| Formula | Symmetry | Theory | Remark | Result |
|---|---|---|---|---|
| amorphous lanthanum hafnium oxynitride (La0.62Hf0.38O1.449N0.161) | - | r2SCAN+rVV10 | a learned potential made the glass | vibrational entropy at 300 K 2.96 k_B per atom; zero-point energy 55.2 meV/atom |
| CoPa2C2 | No. 139 | r2SCAN | - | energy above hull 0.0 meV/atom; cohesive energy 7.02 eV/atom; states at Fermi level 0.51 per eV per atom; unenhanced Sommerfeld coefficient 6.00 mJ/(mol K²); density 11.73 g/cm³; formation energy with spin-orbit coupling -0.516 eV/atom |
| NiMn3 | No. 194 | r2SCAN | - | energy above hull 22 meV/atom; cohesive energy 3.71 eV/atom; states at Fermi level 0.43 per eV per atom; unenhanced Sommerfeld coefficient 4.08 mJ/(mol K²); density 7.16 g/cm³ |
| PdMn4S8 | No. 12 | r2SCAN | - | energy above hull 39 meV/atom; cohesive energy 3.87 eV/atom; states at Fermi level 0.31 per eV per atom; unenhanced Sommerfeld coefficient 9.5 mJ/(mol K²); density 4.17 g/cm³ |
| D022 Al3Nb | - | PET-OMAD-S (machine-learned potential) | - | entropy at 298.15 K 94.72 J/(mol K) |
| Ni5Pt6Co | No. 71 | PBEsol+DMFT | - | electronic heat capacity coefficient γ 106.49 mJ/(mol K²) |
| InPd2Mg8 | No. 12 | r2SCAN | - | energy above hull 12 meV/atom; cohesive energy 2.54 eV/atom; states at Fermi level 0.28 per eV per atom; unenhanced Sommerfeld coefficient 7.3 mJ/(mol K²); density 3.98 g/cm³ |
| LaMgPd4 | F-43m | r2SCAN | - | energy above hull 86 meV/atom; cohesive energy 4.37 eV/atom; states at Fermi level 0.45 per eV per atom; unenhanced Sommerfeld coefficient 6.30 mJ/(mol K²); density 8.75 g/cm³ |
| AlCaSiH | No. 156 | r2SCAN | - | isochoric heat capacity (50 K) 14.0 J/(mol K); isochoric heat capacity (100 K) 36.8 J/(mol K); isochoric heat capacity (200 K) 60.4 J/(mol K); isochoric heat capacity (298 K) 72.4 J/(mol K); isochoric heat capacity (600 K) 88.8 J/(mol K); isochoric heat capacity (1000 K) 95.2 J/(mol K) |
| In3NiAg | No. 156 | PBEsol+DMFT | - | electronic heat capacity coefficient γ 3.620 mJ/(mol K²) |
| Y3Au4Zn2 | Amm2 | r2SCAN+rVV10, harmonic | - | top of the phonon spectrum by r2SCAN 177 cm⁻¹; vibrational entropy at 298 K by r2SCAN 390.6 J/(mol K); most imaginary phonon (negative, or 0 if there is none) by r2SCAN 0 cm⁻¹; root-mean-square displacement of Zn along one axis at 0 K by r2SCAN with dispersion forces 0.0479 Å; mean frequency of Zn's vibrations by r2SCAN 126 cm⁻¹; mean force constant of Zn by r2SCAN 65 N/m |
| NiCaC2 | No. 38 | r2SCAN | - | lowest optical phonon at the zone centre (negative if imaginary) 216.1 cm⁻¹; mean linear thermal expansion coefficient at 300 K 9.778 10⁻⁶/K; mean Grüneisen parameter at 300 K 1.306; heat capacity at constant pressure at 300 K 75.48 J/(mol K); entropy at 298.15 K 72.84 J/(mol K) |
| FeScC2 | No. 129 | PBEsol+DMFT | - | electronic heat capacity coefficient γ 12.800 mJ/(mol K²) |
| CoNi5 | P-6m2 | PBEsol+DMFT | - | electronic heat capacity coefficient γ 111.54 mJ/(mol K²) |
| Zn4Ni5W | No. 123 | r2SCAN | - | energy above hull 23 meV/atom; cohesive energy 3.90 eV/atom; states at Fermi level 0.40 per eV per atom; unenhanced Sommerfeld coefficient 9.4 mJ/(mol K²); density 10.34 g/cm³; formation energy with spin-orbit coupling -0.187 eV/atom |
| Ru6Ga5Ge | Cmmm | r2SCAN | - | energy above hull 0.0 meV/atom; cohesive energy 4.98 eV/atom; states at Fermi level 0.79 per eV per atom; unenhanced Sommerfeld coefficient 22.3 mJ/(mol K²); density 10.55 g/cm³ |